ZnMoS4 in I-4 was studied in vdW-DF3-opt2, where its total magnetic moment per formula unit equals 0.00 μB.

AcZr2N3 in Immm was studied in r²SCAN, where its magnetic moment per formula unit equals 0.00 μB.

Within r²SCAN, Cu$_{2}$InGaS$_{4}$ in I$\bar{4}$ is found to have a total spin moment per formula unit of 0.00 μB.

Within r2SCAN+rVV10, niobium oxide trifluoride in Cmcm is found to have a magnetic moment of 0.00 μB/formula unit.

DyRh₂PtB in P4/mmm was studied in HSE06 (remark: another spin order may be lower), where its magnetic moment equals 5.01 μB per formula unit.

Within r²SCAN, Be$_{3}$SiB$_{2}$ in I$\bar{4}$2d is found to have a net moment m per formula unit of 0.00 μB.

Ba2Sc2Se5 in C2/m was studied in r²SCAN, where its net moment per formula unit equals 0.00 μB.

WCo$_{5}$PtAl in Amm2 was studied in r²SCAN (remark: another spin order may be lower), where its total magnetization equals 6.12 μB per formula unit.

Within r2SCAN+rVV10, LiSr$_{4}$Ag$_{3}$ in Pmm2 is found to have a net magnetic moment of 0.00 μB/formula unit.

BaMgZnP$_{2}$ in P3m1 was studied in r2SCANh, where its total magnetic moment equals 0.00 μB per formula unit.

Within vdW-DF-cx, scandium oxide hydroxide in R$\bar{3}$m is found to have a net magnetic moment of 0.00 μB per formula unit.

Within r²SCAN, FeNi$_{6}$Ge in P4/mmm is found to have a net magnetic moment of 6.29 μB per formula unit.

PrCd$_{3}$ in Fm$\bar{3}$m was studied in r²SCAN (remark: 4f moments left out), where its total magnetization equals 0.00 μB per formula unit.

Within PBEsol, Nb5Fe in P4/mmm (remark: doubtful) is found to have a total magnetic moment of 0.38 μB/formula unit.

SmCuP$_{2}$ in I4/mmm was studied in PBE (remark: 4f moments left out), where its total magnetic moment equals 0.00 μB per formula unit.

Within r²SCAN, Zr2Ir3Si5 in Ibam is found to have a total spin moment per formula unit of 0.00 μB.

Within r²SCAN, KSrFe$_{4}$As$_{4}$ in P4/mmm is found to have a net moment per formula unit of 0.00 μB.

Within r²SCAN, Hf$_{2}$NbFe in P$\bar{3}$m1 (remark: the magnetic order is undecided) is found to have a magnetic moment of 1.73 μB/formula unit.

Ru$_{2}$IrCo$_{2}$ in Cm was studied in HSE06 (remark: another spin order may be lower), where its magnetic moment equals 5.81 μB per formula unit.

dry ice (carbon dioxide) was studied in rev-vdW-DF2, where its magnetic moment equals 0.00 μB/formula unit.

Within PBEsol, corundum-type V2O3 in R-3c (remark: other calculations of this phase find no net moment) is found to have a total spin moment of 2.17 μB per formula unit.

La$_{2}$Co$_{2}$O$_{5}$ in C2/c was studied in HISS (remark: another spin order may be lower), where its total magnetic moment equals 4.00 μB per formula unit.

Within HSEsol, germanium(IV) selenide in Fdd2 is found to have a total spin moment of 0.00 μB/formula unit.

Within r2SCANh, cassiterite (tin(IV) oxide) is found to have a total spin moment of 0.00 μB per formula unit.